Computed values

According to r2SCAN, Ba2CuZn7 in P-4m2 has an energy above hull of 71 meV/atom, a cohesive energy of 1.99 eV/atom, a states at Fermi level of 0.55 per eV per atom, an unenhanced Sommerfeld coefficient of 13.0 mJ/(mol K²) and a density of 6.11 g/cm³.

At the PBEsol+DMFT level, NiAl2 in Fm-3m (on the lattice of PdAl2) shows an electronic heat capacity coefficient γ of 3.513 mJ/(mol K²).

According to r2SCAN, sudburyite (palladium antimonide) (PdSb) has an energy above hull of 0.0 meV/atom, a cohesive energy of 3.75 eV/atom, a states at Fermi level of 0.41 per eV per atom, an unenhanced Sommerfeld coefficient of 1.92 mJ/(mol K²), a density of 9.19 g/cm³ and a formation energy with spin-orbit coupling of -0.422 eV/atom. When PdSb (P63/mmc) is measured, the density is 9.37 g/cm³ (sudburyite).

At the PET-OMat, harmonic, at constant volume, on a structure that the potential relaxed and DFT didn't level, Cu4IrO4 in #71 shows a harmonic heat capacity at 298 K by a learned potential of 180.0 J/(mol K).

At the PBEsol level, CsCl-type ScRh (remark: doubtful: differences from other cells or methods may come from unequal k-meshes, smearings or other settings) shows a mean linear thermal expansion coefficient at 300 K of 8.546 10⁻⁶/K, a mean Grüneisen parameter at 300 K of 1.665, a heat capacity at constant pressure at 300 K of 47.24 J/(mol K) and an entropy at 298.15 K of 62.38 J/(mol K).

At the harmonic phonons in HSE06 (as a correction to r2SCAN's) level, Mg2TeO5 in #63 (element: O) shows a ratio of the lowest phonon gap's upper edge to its lower (1 if there is no gap) by HSE06 of 1.01, a zero-point energy by HSE06 of 75.7 meV per atom, a vibrational entropy at 298 K by HSE06 of 132.8 J/(mol K), a harmonic heat capacity at 298 K by HSE06 of 143.2 J/(mol K), a mean frequency of O's phonons by HSE06 of 471 cm⁻¹ and a mean force constant of O by HSE06 of 260 N/m.

According to PBEsol+DMFT, TiGe in #63 has an electronic heat capacity coefficient γ of 1.972 mJ/(mol K²).

At the r2SCAN+U level, Sr9Ni7O21 in #167 shows an isochoric heat capacity (50 K) of 130 J/(mol K), an isochoric heat capacity (100 K) of 329 J/(mol K), an isochoric heat capacity (200 K) of 592 J/(mol K), an isochoric heat capacity (298 K) of 729 J/(mol K), an isochoric heat capacity (600 K) of 866 J/(mol K) and an isochoric heat capacity (1000 K) of 899 J/(mol K).